Simulation summary

Crystal; Symmetry; System; Method; Remark; Result
Fe2Zr2Hf3; C2/m, No. 12; -; DFT (r2SCAN); -; calculated band gap with SOC 0.00 eV
ZrTiPd2Si2; P-4m2; -; SevenNet-l3i5 (machine-learned potential); -; formation enthalpy -0.70 eV/atom
P63/mmc Ru(0001) on P21/c La2SiO5(010); -; -; r²SCAN+rVV10; this method failed a lab check: work of separation; work of separation (WoS) 1.07 J/m²
Sr3ScTiO6; R-3c; -; r²SCANh; -; calculated band gap 1.52 eV
ErHBrCl; P-3m1, No. 164; -; r²SCAN+rVV10 shifted to the HSE06 gap; -; "RI (long-wavelength limit) 2.03; optical permittivity ε_opt 4.11; index of refraction at 589 nm 2.08; birefringence in the long-wavelength limit 0.086; birefringence (λ = 589 nm) 0.099; Vd 29"
CuCo3Ta2; R-3m, No. 166; -; mBEEF; -; density of states N(E) averaged over approximately EF ± 0.2 eV 0.837 states/eV per atom
Bi3In8; C2/m, No. 12; -; r²SCAN+rVV10; -; "minimum indium–bismuth bond distance d_min 3.23 angstrom; In–In nearest-neighbor distance 3.26 angstrom"
Rb2TlAs2Cl9; P-3m1; -; r²SCAN+rVV10; -; "G 11 GPa; Young's modulus 28 GPa"
Ba4Mn2PtO10; Cmce; -; r²SCAN+U; -; "electron effective mass mn* (density of states) 7.0 m0; conduction band effective density of states Nc at 300 K 4.7e+20 cm⁻³; ΔE to next CB (same spin) 0.00 eV; mh 7.1 m0; hole DOS effective mass 9.9 m0; effective density of states at the valence band edge at 300 K 7.8e+20 cm⁻³"
F as an interstitial at the interface of GeO2 on Ge(001); -; 0.78×10¹⁴ per cm²; DFT (r2SCAN); "a nearly equal site gives another shift; an idealized interface; this method failed its lab check"; interfacial segregation energy (Ge bulk reference) -0.74 eV
Al3Cu2NiTi2Sc; Amm2, No. 38; -; DFT (r2SCAN); -; "plasma frequency 2.90 eV; RMS Fermi velocity 2.89 ×10⁵ m/s; λ × ρ0 18.0 ×10⁻¹⁶ Ω m²; minimum plasma energy ħω_p 2.29 eV; ωp,max 3.60 eV; resistivity × MFP along the best axis 11.9 ×10⁻¹⁶ Ω m²"
SnRu4Nb3; R-3m, No. 166; -; vdW-DF3-opt2; -; formation enthalpy -0.20 eV/atom
Au2SrTe2; P-3m1, No. 164; -; r²SCAN+rVV10; -; "solar absorptivity of the opaque material 66 %; visible light transmission (VLT) through a 10 nm film 42 %; width of the photon-energy range with hyperbolic dispersion 0.00 eV; average interband ε₂ between 800 and 2500 nm 7.7"
TiSc4Sb5; -; (001) surface slab, approximately 14 Å thick, {100} in cubic notation, with lanthanum replacing the outermost scandium; v2-sregTM; -; density of states N(E) averaged over approximately EF ± 0.2 eV 0.433 states/eV per atom
AlPdMg; Imma, No. 74; -; DFT (r2SCAN); -; electronic density of states at the Fermi level N(EF) 0.28 per eV per atom
In2CuPt9; P4/mmm, No. 123; -; DFT (r2SCAN); -; "magnitude of e²qQ/h at the In site 6.13 MHz; highest In NQR frequency 1.02 MHz"